Simulation summary

Formula	Space group	System	Method	Remark	Result
CLi2MnO7S	#11	-	r²SCAN+U	-	electron DOS mass mde 0.73 m_e; effective density of states for electrons at room temperature 1.6e+19 cm⁻³; energy offset of the next same-spin conduction band 0.31 eV; hole effective mass mp* 43 m_e; hole density-of-states effective mass 17 m_e; hole effective density of states (Nv) at room temperature 1.8e+21 cm⁻³
La3O6Y	#148	mobile electrons	r²SCAN+SOC	-	S (600 K, doping 1e+18 cm⁻³) -521 μV K⁻¹; S (600 K, doping 1e+19 cm⁻³) -325 μV K⁻¹; S (600 K, doping 1e+20 cm⁻³) -146 μV K⁻¹; S (600 K, doping 1e+21 cm⁻³) -31 μV K⁻¹
GaSCl	Amm2	+1.5% biaxial strain in the (001) plane, other dimensions held	LDA	-	direction-averaged hole mass mh (harmonic mean) 2.339 m_e
TlHgCl3	Pnma	-	r²SCAN+rVV10	-	Tl rms displacement from equilibrium along a, ⟨u_a²⟩^(1/2), at 298 K 0.195 Å; root-mean-square displacement of thallium atoms along b at 298 K 0.173 Å; r.m.s. amplitude of thermal vibration of Tl along the c-axis at T = 298 K 0.164 Å; Hg rms displacement from equilibrium along a, ⟨u_a²⟩^(1/2), at 298 K 0.178 Å; root-mean-square displacement of mercury atoms along b at 298 K 0.163 Å; r.m.s. amplitude of thermal vibration of Hg along the c-axis at T = 298 K 0.148 Å
Bi4HfO24PbSr10	#2	-	HSE06	-	calculated electronic band gap Eg with SOC included 2.50 eV
CuIn3Mg3Rh2	#189	-	r2SCAN	-	Bader partial charge averaged over Mg sites 1.58 e; Bader partial charge averaged over Rh sites -1.70 e; Bader partial charge averaged over Cu sites -0.71 e; Bader partial charge averaged over In sites -0.20 e
orthorhombic Ca2Si (001) covered by monoclinic LiTa3O8 (110)	-	-	r²SCAN+rVV10	-	separation work 1.47 J/m2; smallest cross-interface atomic separation 2.25 Å
ZrPt6Cu5	Cmmm	-	r2SCAN	-	CIELAB lightness L* 79; CIELAB red-green coordinate a* 1; CIELAB b* -1; colour coordinate C* (CIELAB) 2
O6PdSr3Zn	#167	-	r²SCAN shifted to the HSE06 gap	-	direct absorption onset at α = 1 μm⁻¹ 3.96 eV; calculated absorption onset energy minus bandgap 0.13 eV; direct absorption onset at α = 10 μm⁻¹ 4.42 eV; direct optical absorption coefficient α at λ = 589 nm 0.00 per μm; ideal solar conversion efficiency of a 0.5 micron thick PV cell without phonon-assisted absorption 0.0 %
BaKNaSn	#216	-	PBEsol	-	lowest Γ-point phonon frequency excluding acoustic modes (imaginary reported as negative) 82.33 1/cm; mean phonon thermal conductivity κph at a temperature of 300 K 0.920 W/(m·K); directionally averaged lattice thermal conductivity at room temperature without isotope scattering 0.923 W/(m·K)
yttrium chromate(VI) (Y2Cr3O12)	#70	-	r²SCAN+SOC	-	spin-splitting energy ΔE (VB) 0.00 meV; spin-splitting coefficient αVB 0.00 eV Å; magnitude of the conduction-band spin splitting 0.00 meV; linear spin-splitting coefficient of the conduction band 0.00 eV Å
P4/mmm TiAl(110) on Cmc21 SrBi2Ta2O9(100)	-	-	r²SCAN+rVV10	this method failed a lab check: work of separation	separation work 3.28 J/m2